DFT results

Within r²SCAN+rVV10 and HSE06, CuH12N2O6Sn (P-1) is found to have an optical dielectric constant of 2.80, an ionic dielectric constant of 3.53, a refractive index (RI) of 1.67, a refractive index anisotropy (Δn) of 0.070, a sub-gap reflectivity R of 0.064 and an electronic contribution to the polarizability of 14.9 Å³ per formula unit.

Within r²SCAN and r²SCAN+rVV10, F16Sn6Ti (C2/c) is found to have an optical dielectric constant of 3.28, an ionic dielectric constant of 18.9, a refractive index (RI) of 1.81, a refractive index anisotropy (Δn) of 0.057, a sub-gap reflectivity R of 0.083 and an electronic contribution to the polarizability of 37.9 Å³ per formula unit.

CaC2-type BaO2 was studied in r2SCAN meta-GGA, where its optical dielectric constant equals 3.36, its ionic dielectric constant equals 10.6, its refractive index (RI) equals 1.83, its refractive index anisotropy (Δn) equals 0.069, its sub-gap reflectivity R equals 0.086 and its electronic contribution to the polarizability equals 5.23 Å³ per formula unit. As measured, it has a refractive index of 1.775 (at 589 nm, middle principal value).

Ba9O24Sc2Si6 (R-3) was studied in HSE06 hybrid DFT, where its optical dielectric constant equals 3.21, its refractive index (RI) equals 1.79, its refractive index anisotropy (Δn) equals 0.011, its sub-gap reflectivity R equals 0.081 and its electronic contribution to the polarizability equals 62.8 Å³ per formula unit.

Within r2SCAN meta-GGA, K2NiF4-type Ca2GeO4 is found to have an optical dielectric constant of 3.68, an ionic dielectric constant of 17.2, a refractive index (RI) of 1.92, a refractive index anisotropy (Δn) of 0.019, a sub-gap reflectivity R of 0.099 and an electronic contribution to the polarizability of 9.16 Å³ per formula unit.

half-Heusler AlGeLi was studied in HSE06 hybrid DFT, where its optical dielectric constant equals 13.5, its refractive index (RI) equals 3.67, its refractive index anisotropy (Δn) equals 0.000, its sub-gap reflectivity R equals 0.327 and its electronic contribution to the polarizability equals 10.2 Å³ per formula unit.

B2 SrTe was studied in r²SCAN and r²SCAN+rVV10, where its optical dielectric constant equals 6.88, its ionic dielectric constant equals 16.8, its refractive index (RI) equals 2.62, its refractive index anisotropy (Δn) equals 0.000, its sub-gap reflectivity R equals 0.201 and its electronic contribution to the polarizability equals 10.5 Å³ per formula unit. As measured, SrTe (Fm-3m) has a refractive index of 2.367 (at 656 nm).

Within r2SCAN meta-GGA, AlO4Ta (C2/m) is found to have an optical dielectric constant of 3.65, an ionic dielectric constant of 7.44, a refractive index (RI) of 1.91, a refractive index anisotropy (Δn) of 0.087, a sub-gap reflectivity R of 0.098 and an electronic contribution to the polarizability of 7.89 Å³ per formula unit.